First-principles data

compound, space group, case, functional, remark, formation energy per atom [eV/atom], lab value
Al2ZnCoSc4, "R-3m, no. 166", -, BEEF-vdW, doubtful: it includes the strain energy of another functional's geometry, -0.39, -
rutile-type magnesium hydride, -, -, PBE, -, -0.18, "formation enthalpy = -74.5 kJ/mol, or -0.257 eV/atom (rutile type, 298 K)"
SnGe2F6, "C2/c, no. 15", -, r2SCAN+rVV10, -, -2.25, -
ordered PbS0.2Se0.4Te0.4, "C2/m, no. 12", -, PBEsol, doubtful: it relaxed to a cell whose proportions differ from the given one's by over 8%, -0.47, -
Ti7As4, "C2/m, no. 12", -, r2SCAN, -, -0.98, -
Zn2PtZr, "F-43m, no. 216", -, vdW-DF3-opt1, -, -0.61, -
PbSnFe, "Ima2, no. 46", spins ferromagnetic, PBEsol, -, 0.15, -
C10H10Cl4I2N2O2U, "C2/m, no. 12", -, r2SCAN+rVV10, -, -0.54, -
Cu4PtNi, Pm, -, PBEsol, -, -0.05, -
LiMnP4O12, P1, -, r2SCAN+U, -, -2.38, -
CrMg2N3, "Cmc21, no. 36", -, r2SCAN+rVV10, -, -0.90, -
PuAc2Rb3Se6, "C2/m, no. 12", -, r2SCAN+rVV10, -, -2.00, -
VF2, P-3m1, -, r2SCAN+U+rVV10, -, -2.89, -
AlHg2CuS4, "I-4, no. 82", -, r2SCAN, -, -0.59, -
FeGaAlSe4, I-4, -, r2SCAN, -, -0.71, -
PtSr2As2, "C2/m, no. 12", -, r2SCAN+rVV10, -, -1.17, -
In4NSbPAs, "Cm, no. 8", -, r2SCAN+D4, doubtful: it includes the strain energy of another functional's geometry, -0.15, -
In3Ir2, "P-3m1, no. 164", -, LAK, doubtful: it includes the strain energy of another functional's geometry, -0.25, -
Sc2Te3, P21/m, -, rev-vdW-DF2, doubtful: it includes the strain energy of another functional's geometry, -1.23, -
CuIn4AlS8, P-42m, -, PBEsol+D3(BJ), doubtful: it includes the strain energy of another functional's geometry, -0.68, -
ordered Na0.25Li0.75RuO2, "C2/m, no. 12", -, MACE-MPA-0 (machine-learned potential), -, -1.23, -
magnesium silicon phosphide (MgSiP2), "Cm, no. 8", -, BEEF-vdW, -, -0.39, -
TaCsSe3, "Cmc21, no. 36", -, r2SCAN, -, -1.18, -
Zn4FeHf5, "P4/mmm, no. 123", -, r2SCAN, -, -0.23, -
CaZn(SO4)2, C2/m, -, r2SCAN, -, -1.96, -
Al2Ga3N4Sb, "R3m, no. 160", -, PBEsol+D3(BJ), doubtful: it includes the strain energy of another functional's geometry, -0.78, -
ScOF, Pmmn, -, RPA@r2SCAN, -, -3.97, -
UCaBa2O6, "P21/c, no. 14", -, r2SCAN, -, -3.39, "UCaBa2O6 (perovskite type): formation enthalpy = -3295.8 kJ/mol, or -3.4159 eV/atom (298.15 K, solution calorimetry)"
C6H4BClF3PO2, "C2/c, no. 15", -, r2SCAN+D3(BJ)-ATM, -, -0.78, -
Ba3SrTa2Se9, P-3m1, -, PBEsol, -, -1.33, -
Ni3PtCa2P4, "P-4m2, no. 115", -, r2SCAN, doubtful: it includes the strain energy of another functional's geometry, -0.88, -
CuTaWO7, P21/c, -, r2SCAN+rVV10, -, -2.10, -